Calculated properties

According to DFT (r2SCAN), Pt1 Ti2 Zn2 (I4/mmm) has a total magnetic moment per atom of 0.0 Bohr magnetons per atom.

At the r²SCAN+U level, Cr2O(PO4) (C2/c) shows a total magnetic moment per atom of 0.0 Bohr magnetons per atom.

According to DFT-PBEsol, HfZr2Co6Sn3 (Immm) has a total magnetic moment per atom of 0.5 Bohr magnetons per atom.

At the r²SCAN+rVV10 level, Ag3 Cl6 Yb1 (P-1) shows a total magnetic moment per atom of 0.0 Bohr magnetons per atom.

According to r²SCAN+U, Li1 Mo1 O7 P2 (P21) has a total magnetic moment per atom of 0.3 Bohr magnetons per atom.

According to r²SCAN+U, Ni1 O3 Pd2 (P42/mmc) has a total magnetic moment per atom of 0.0 Bohr magnetons per atom.

According to DFT (r2SCAN), Co1 Hf4 Zn3 (P4/mmm) has a total magnetic moment per atom of 0.2 Bohr magnetons per atom.

At the DFT (r2SCAN) level, MgZr7C4Bi2H4 (R-3m) shows a total magnetic moment per atom of 0.0 Bohr magnetons per atom.

At the DFT-PBEsol level, Bi1 Mn1 O6 Sr2 (C2/m) shows a total magnetic moment per atom of 0.3 Bohr magnetons per atom.

At the DFT (LDA) level, CrSnO2 (P63/mmc) (spins up-down-up-down) shows a total magnetic moment per atom of 0.0 Bohr magnetons per atom.

At the MS1 level, Ga1 Mn3 N1 (P4/mmm) (remark: not the ground state) shows a total magnetic moment per atom of 0.0 Bohr magnetons per atom.

According to r²SCAN+U, RbBe2UCl8 (R-3) has a total magnetic moment per atom of 0.2 Bohr magnetons per atom.